DFT results

| compound | space group | theory | result |
|---|---|---|---|
| HgNi3O6 | C2/m | r2SCAN | unit cell volume 244.4 Å³; number of formula units Z 2 |
| RbHf5N6 | P63/mmc | r2SCAN | unit cell volume (24 atoms) 311.3 Å³ |
| CaAu4Sb2 | R-3m | mBEEF | unit cell volume (hexagonal axes, Z = 3) 475.3 Å³ |
| LuOF | R-3m | r2SCAN | unit cell volume (hexagonal axes) 224.8 Å³; number of formula units Z 6 |
| Ti2Sn | P63/mmc | r2SCAN | unit cell volume 109.1 Å³; number of atoms in the cell 6; volume per atom 18.19 Å³ |
| HoVO4 | I41/amd | HSEsol | unit cell volume (24 atoms) 306.0 Å³ |
| FrNp2O7 | P2/m | r2SCAN | unit cell volume (10 atoms) 188.5 Å³ |
| ordered Hf0.5Zr0.25Ti0.25N | R-3m | r2SCAN | unit cell volume (hexagonal axes, 24 atoms) 269.5 Å³ |